Q: What does r²SCAN give for the Hᵢ–Hᵢ pair in c-boron nitride?
A: The E_b (energy cost of separating the pair) for Hᵢ⁺ + Hᵢ⁺ ⇌ (Hᵢ-Hᵢ)²⁺ is -0.41 eV and the E_b (energy cost of separating the pair) for Hᵢ⁰ + Hᵢ⁰ ⇌ (Hᵢ-Hᵢ)⁰ is 3.33 eV.

Q: What does HSE give for the Al_{Si}–As_{Si} pair in 4H-silicon carbide in P6₃mc?
A: The E_b (energy cost of separating the pair) for Al_{Si}⁻ + As_{Si}⁺ ⇌ (Al_{Si}-As_{Si})⁰ is 0.45 eV.

Task: estimate the HSE result for the Mg_{Si}–O_{N} pair in β-silicon nitride (remark: the host may rearrange around O_N(0)).
Answer: E_b (energy cost of separating the pair) for neutral defects 5.36 eV

Task: estimate the r²SCAN result for the Ga_{Hf}–La_{Hf} pair in ordered Hf₀.₅Zr₀.₅O₂ in Pc (ordered alloy phase) (remark: the host may rearrange around Ga_Hf–La_Hf(0)).
Answer: E_b (energy cost of separating the pair) for Ga_{Hf}⁰ + La_{Hf}⁰ ⇌ (Ga_{Hf}-La_{Hf})⁰ 1.29 eV

Q: What does HSE give for the V_{Ga}–V_{O} pair in IGZO (InGaZnO₄) in P2/m (ordered alloy phase) (remark: the host may rearrange around v_Ga(0); v_Ga can rearrange into a lower defect)?
A: The E_b (energy cost of separating the pair) for Fermi level in the middle of the gap is 2.64 eV and the E_b (energy cost of separating the pair) for neutral defects is 4.33 eV.

Task: estimate the HSE result for the V_{Ca}–Fᵢ pair in fluorite calcium fluoride (remark: the host may rearrange around v_Ca–F_i(+1); the host may rearrange around v_Ca(+1); a lower state of v_Ca(+1) may be missing).
Answer: E_b (energy cost of separating the pair) for V_{Ca}⁺ + Fᵢ⁰ ⇌ (V_{Ca}-Fᵢ)⁺ 0.80 eV

Task: estimate the r²SCAN result for the F_{O}–V_{Ti} pair in rutile titanium dioxide (remark: sensitive to the host's soft mode; F_O–v_Ti can rearrange into a lower defect).
Answer: E_b (energy cost of separating the pair) for F_{O}⁺ + V_{Ti}⁴⁻ ⇌ (F_{O}-V_{Ti})³⁻ 0.31 eV

Task: estimate the HSE result for the C_{P}–Si_{In} pair in cubic indium phosphide in F-43m.
Answer: E_b (energy cost of separating the pair) for C_{P}⁻ + Si_{In}⁺ ⇌ (C_{P}-Si_{In})⁰ 0.54 eV

Q: What does HSE give for Zr on Si's site next to a vacancy of Si in alpha-quartz SiO2 in P3221 (remark: Zr_Si–v_Si(-4) can rearrange into a lower defect; Zr_Si–v_Si(-4) has rearranged away from the named sites; Zr_Si–v_Si(-4) may not be converged; Zr_Si–v_Si can rearrange into a lower defect; v_Si(-4) may not be converged)?
A: The E_b (energy cost of separating the pair) for Fermi level at the conduction band minimum is 1.18 eV.

Q: What does HSE give for Mg on Hf's site next to Sc on Hf's site in monoclinic HfO2 in P21/c?
A: The E_b (energy cost of separating the pair) for Fermi level in the middle of the gap is -0.35 eV, the E_b (energy cost of separating the pair) for Fermi level at the conduction band minimum is -0.35 eV and the E_b (energy cost of separating the pair) for neutral defects is 0.73 eV.

Q: What does PBE0 give for N on O's site next to interstitial H in HfSiO4 in I41/amd (remark: N_O–H_i(+6) may not be converged; the host may rearrange around N_O–H_i(+6); N_O(+5) may not be converged; the host may rearrange around N_O(+5))?
A: The E_b (energy cost of separating the pair) for N_{O}⁵⁺ + Hᵢ⁺ ⇌ (N_{O}-Hᵢ)⁶⁺ is -1.07 eV.

Q: What does HSE give for the Zn_{In}–Fᵢ pair in bixbyite indium oxide in Ia-3 (remark: Zn_In–F_i(+1) can rearrange into a lower defect; Zn_In–F_i can rearrange into a lower defect; the host may rearrange around Zn_In(+1); F_i(+1) can rearrange into a lower defect; F_i can rearrange into a lower defect)?
A: The E_b (energy cost of separating the pair) for Fermi level at the host's own trapped hole's level is 0.13 eV.

Task: estimate the HSE result for the As_{Si}–Pt_{Si} pair in diamond cubic silicon.
Answer: E_b (energy cost of separating the pair) for Fermi level at the valence band maximum 0.08 eV, E_b (energy cost of separating the pair) for Fermi level in the middle of the gap 0.52 eV, E_b (energy cost of separating the pair) for Fermi level at the conduction band minimum 0.90 eV and E_b (energy cost of separating the pair) for neutral defects 1.06 eV

Q: What does HSE give for the Sc_{Ga}–Gaᵢ pair in alpha-gallium nitride (remark: Sc_Ga–Ga_i(+3) has rearranged away from the named sites)?
A: The E_b (energy cost of separating the pair) for Fermi level at the valence band maximum is 1.38 eV and the E_b (energy cost of separating the pair) for Fermi level in the middle of the gap is 1.38 eV.

Q: What does PBE0 give for the B_{Al}–Mg_{Al} pair in wurtzite aluminum nitride in P6₃mc?
A: The E_b (energy cost of separating the pair) for B_{Al}⁺ + Mg_{Al}⁰ ⇌ (B_{Al}-Mg_{Al})⁺ is 0.50 eV, the E_b (energy cost of separating the pair) for B_{Al}⁰ + Mg_{Al}⁰ ⇌ (B_{Al}-Mg_{Al})⁰ is 0.82 eV and the E_b (energy cost of separating the pair) for B_{Al}⁰ + Mg_{Al}⁻ ⇌ (B_{Al}-Mg_{Al})⁻ is 0.12 eV.

Task: estimate the HSE result for the Al_{Ge}–Al_{Ge} pair in α-quartz germanium dioxide (remark: the host may rearrange around Al_Ge–Al_Ge(+1); a lower state of Al_Ge–Al_Ge(+1) may be missing).
Answer: E_b (energy cost of separating the pair) for Al_{Ge}⁰ + Al_{Ge}⁺ ⇌ (Al_{Ge}-Al_{Ge})⁺ 1.60 eV

Q: What does HSE give for Li on Be's site next to a vacancy of O in wurtzite BeO in P63mc?
A: The E_b (energy cost of separating the pair) for Fermi level at the valence band maximum is 0.77 eV, the E_b (energy cost of separating the pair) for Fermi level in the middle of the gap is 0.48 eV and the E_b (energy cost of separating the pair) for neutral defects is 4.38 eV.

Q: What does PBE0 give for Ga on Zr's site next to Ti on Zr's site in monoclinic ZrO2 in P21/c (remark: the host may rearrange around Ga_Zr–Ti_Zr(+1); the host may rearrange around Ga_Zr(+1); a level of Ga_Zr–Ti_Zr may be missing)?
A: The E_b (energy cost of separating the pair) for Ga_{Zr}⁺ + Ti_{Zr}⁰ ⇌ (Ga_{Zr}-Ti_{Zr})⁺ is 0.33 eV.

Q: What does r²SCAN give for the F_{O}–F_{O} pair in beta-gallium oxide in C2/m?
A: The E_b (energy cost of separating the pair) for F_{O}⁺ + F_{O}⁺ ⇌ (F_{O}-F_{O})²⁺ is -0.27 eV.

Task: estimate the HSE result for the N_{O}–V_{Zn} pair in B4 zinc oxide (remark: N_O–v_Zn(+3) can rearrange into a lower defect; N_O–v_Zn can rearrange into a lower defect; the host may rearrange around N_O(+3)).
Answer: E_b (energy cost of separating the pair) for Fermi level at the valence band maximum 4.94 eV

Q: What does r²SCAN give for the Al_{La}–Sr_{La} pair in hexagonal lanthanum oxide?
A: The E_b (energy cost of separating the pair) for Al_{La}⁺ + Sr_{La}⁻ ⇌ (Al_{La}-Sr_{La})⁰ is 0.31 eV and the E_b (energy cost of separating the pair) for Al_{La}⁰ + Sr_{La}⁻ ⇌ (Al_{La}-Sr_{La})⁻ is 0.16 eV.

Q: What does r²SCAN give for the Cl_{O}–Oᵢ pair in alpha-alumina?
A: The E_b (energy cost of separating the pair) for Cl_{O}⁺ + Oᵢ⁺ ⇌ (Cl_{O}-Oᵢ)²⁺ is 0.05 eV, the E_b (energy cost of separating the pair) for Cl_{O}⁺ + Oᵢ⁰ ⇌ (Cl_{O}-Oᵢ)⁺ is 0.40 eV and the E_b (energy cost of separating the pair) for Cl_{O}⁺ + Oᵢ²⁻ ⇌ (Cl_{O}-Oᵢ)⁻ is 1.33 eV.

Q: What does r²SCAN give for the F_{O}–N_{O} pair in magnesium oxide (MgO) in Fm-3m?
A: The E_b (energy cost of separating the pair) for F_{O}⁺ + N_{O}⁺ ⇌ (F_{O}-N_{O})²⁺ is -0.37 eV, the E_b (energy cost of separating the pair) for F_{O}⁺ + N_{O}⁰ ⇌ (F_{O}-N_{O})⁺ is 0.09 eV and the E_b (energy cost of separating the pair) for F_{O}⁺ + N_{O}⁻ ⇌ (F_{O}-N_{O})⁰ is 0.55 eV.

Q: What does HSE give for F on O's site next to F on O's site in cubic Y2O3 in Ia-3?
A: The E_b (energy cost of separating the pair) for Fermi level at the host's own trapped hole's level is -0.28 eV, the E_b (energy cost of separating the pair) for Fermi level in the middle of the gap is -0.28 eV, the E_b (energy cost of separating the pair) for Fermi level at the conduction band minimum is -0.14 eV and the E_b (energy cost of separating the pair) for neutral defects is 0.49 eV.

Q: What does HSE give for the As_{Ge}–Sb_{Ge} pair in α-germanium?
A: The E_b (energy cost of separating the pair) for As_{Ge}⁺ + Sb_{Ge}⁺ ⇌ (As_{Ge}-Sb_{Ge})²⁺ is -0.42 eV and the E_b (energy cost of separating the pair) for As_{Ge}⁺ + Sb_{Ge}⁺ + 2 e⁻ ⇌ (As_{Ge}-Sb_{Ge})⁰ is 0.16 eV.

Q: What does HSE give for the Mg_{C}–N_{C} pair in carbon (C) in Fd-3m?
A: The E_b (energy cost of separating the pair) for Fermi level at the valence band maximum is 1.90 eV, the E_b (energy cost of separating the pair) for Fermi level in the middle of the gap is 4.52 eV, the E_b (energy cost of separating the pair) for Fermi level at the conduction band minimum is 2.21 eV and the E_b (energy cost of separating the pair) for neutral defects is 5.33 eV.

Task: estimate the r²SCAN result for the Al_{Si}–Hᵢ pair in zircon (ZrSiO₄).
Answer: E_b (energy cost of separating the pair) for Al_{Si}⁻ + Hᵢ⁺ ⇌ (Al_{Si}-Hᵢ)⁰ 0.76 eV and E_b (energy cost of separating the pair) for Al_{Si}⁻ + Hᵢ⁻ ⇌ (Al_{Si}-Hᵢ)²⁻ -0.18 eV

Task: estimate the HSE result for the Cl_{S}–Cl_{S} pair in sphalerite (zinc sulfide).
Answer: E_b (energy cost of separating the pair) for Fermi level at the valence band maximum -0.44 eV and E_b (energy cost of separating the pair) for Fermi level in the middle of the gap -0.44 eV

Q: What does HSE give for the In_{Zn}–N_{Se} pair in cubic zinc selenide?
A: The E_b (energy cost of separating the pair) for Fermi level at the valence band maximum is 0.67 eV, the E_b (energy cost of separating the pair) for Fermi level in the middle of the gap is 0.67 eV, the E_b (energy cost of separating the pair) for Fermi level at the conduction band minimum is 0.67 eV and the E_b (energy cost of separating the pair) for neutral defects is 3.09 eV.

Task: estimate the HSE result for the P_{Ge}–P_{Si} pair in zinc-blende Si₀.₅Ge₀.₅ (ordered alloy phase) (remark: P_Ge–P_Si(+2) can rearrange into a lower defect; P_Ge–P_Si can rearrange into a lower defect; P_Si(+1) can rearrange into a lower defect).
Answer: E_b (energy cost of separating the pair) for P_{Ge}⁺ + P_{Si}⁺ ⇌ (P_{Ge}-P_{Si})²⁺ -0.80 eV